Computed values

r2SCAN, of the electrons alone, at long wavelengths gives Ba3Ti3O6(BO3)2 in P31m an index of refraction (n) of 2.081 and a double refraction of 0.062.

r2SCAN, of the electrons alone, at long wavelengths predicts that InVO4 in I41/a has an index of refraction (n) of 2.306 and a double refraction of 0.144.

r2SCAN, of the electrons alone, at long wavelengths predicts that BaB3O5(OH) in P21 has an index of refraction (n) of 1.633 and a double refraction of 0.137.

PBEsol, of the electrons alone, at long wavelengths predicts that Li3AlF6 in C2 has an index of refraction (n) of 1.411 and a double refraction of 0.009. In experiments on Li3AlF6 (Pna21), the refractive index is 1.3714.

r2SCAN, of the electrons alone, at long wavelengths gives BiO(HCO2) in Cmme an index of refraction (n) of 1.980 and a double refraction of 0.347.

r2SCAN, of the electrons alone, at long wavelengths predicts that cubic Cs3AlF6 in Fm-3m has an index of refraction (n) of 1.490 and a double refraction of 0.000.

r2SCAN, of the electrons alone, at long wavelengths predicts that ZrV2O7 in R-3m has an index of refraction (n) of 1.882 and a double refraction of 0.026.

r2SCAN, of the electrons alone, at long wavelengths predicts that Na2GaAlSi2O8 in P21 has an index of refraction (n) of 1.571 and a double refraction of 0.004.

r2SCAN, of the electrons alone, at long wavelengths predicts that Rb2TiO3 in I4mm has an index of refraction (n) of 1.885 and a double refraction of 0.247.

r2SCAN, of the electrons alone, at long wavelengths gives NaLi2Cl3 in Cmc21 an index of refraction (n) of 1.509 and a double refraction of 0.013.

r2SCAN, of the electrons alone, at long wavelengths gives barite-type SrSO4 an index of refraction (n) of 1.637 and a double refraction of 0.011. Experimentally, it has a refractive index of 1.622 (celestine) and a size of the birefringence of 0.009 (celestine, at 589 nm, gamma minus alpha).

r2SCAN, of the electrons alone, at long wavelengths predicts that Ra3Ga2N4 in Pnna has an index of refraction (n) of 2.570 and a double refraction of 0.115.

r2SCAN, of the electrons alone, at long wavelengths gives LiMgPS4 in I-4 an index of refraction (n) of 1.969 and a double refraction of 0.001.

r2SCAN, of the electrons alone, at long wavelengths predicts that Ca2HoTaO6 in P21/c has an index of refraction (n) of 2.019 and a double refraction of 0.025.

r2SCAN, of the electrons alone, at long wavelengths predicts that Hf3GeO8 in P2 has an index of refraction (n) of 2.100 and a double refraction of 0.072.

r2SCAN, of the electrons alone, at long wavelengths predicts that PbBOF3 in P21 has an index of refraction (n) of 1.767 and a double refraction of 0.029.

r2SCAN, of the electrons alone, at long wavelengths predicts that Ce5Sm2O13 in R3m has an index of refraction (n) of 2.449 and a double refraction of 0.070.

r2SCAN, of the electrons alone, at long wavelengths gives KB5C in P4mm an index of refraction (n) of 2.391 and a double refraction of 0.045.

r2SCAN, of the electrons alone, at long wavelengths gives ZnSnS2 in Pnma an index of refraction (n) of 2.782 and a double refraction of 0.074.

r2SCAN, of the electrons alone, at long wavelengths predicts that K2LaNb5O15 in P4/mbm has an index of refraction (n) of 2.327 and a double refraction of 0.057.

r2SCAN, of the electrons alone, at long wavelengths predicts that KNaB10C2 in P4/nmm has an index of refraction (n) of 2.373 and a double refraction of 0.083.

r2SCAN, of the electrons alone, at long wavelengths predicts that Sr2AuTaO6 in I4/m has an index of refraction (n) of 2.290 and a double refraction of 0.387.

r2SCAN, of the electrons alone, at long wavelengths gives wurtzite MgSe an index of refraction (n) of 2.057 and a double refraction of 0.023. In the lab, MgSe (rock salt, Fm-3m) shows a refractive index of 2.44 (at 589 nm).

r2SCAN, of the electrons alone, at long wavelengths predicts that BaPbP2S6 in Pc has an index of refraction (n) of 2.357 and a double refraction of 0.090.